Simulation summary

When the WC(10-10) [P-6m2]/PbZrO3(001) [Pbam] interface is calculated with r2SCAN+rVV10 (remark: this method failed a lab check: work of separation), the work of separation is 1.52 J/m².

We ran r2SCAN+rVV10 on the Pd7Se4(100) [P2_12_12]/AlGaN2(100) [Pmc2_1] [wurtzite (11-20)] interface (remark: this method failed a lab check: work of separation) and found that its work of separation is 1.81 J/m².

We ran r2SCAN+rVV10 on the ZrSe3(001) [P2_1/m]/AgCuS(010) [Cmcm] interface and found that its work of separation is 0.29 J/m², its shortest distance across is 3.45 Å and its interface dipole is -0.32 eV.

We ran r2SCAN+rVV10 on the V2AlC(0001) [P6_3/mmc]/ScAs(100) [Fm-3m] interface and found that its work of separation is 3.06 J/m², its shortest distance across is 2.46 Å and its contact potential is 0.61 eV.

When the NiSb2(010) [Pnnm]/Sb2Te(0001) [P-3m1] interface is calculated with r2SCAN+rVV10, the work of separation is 0.512 J/m², the shortest distance across is 3.06 Å and the contact potential is 0.586 eV.

We ran r2SCAN+rVV10 on Pm-3m HoRh(110) on P4/nmm InBi(001) and found that its work of separation is 1.43 J/m², its shortest distance across is 2.67 Å and its contact potential is -0.63 eV.

When R-3m Sb(0001) on F-43m GaP(110) is calculated with r2SCAN+rVV10 (remark: this method failed a lab check: work of separation), the work of separation is 0.42 J/m².

When W(110) on W2C(111) (ζ-Fe2N structure) is calculated with r2SCAN+rVV10, the work of separation is 4.76 J/m², the work of adhesion (at most twice the metal's surface energy) is 4.76 J/m², the contact angle is 78 degrees and the spacing is 1.63 Å.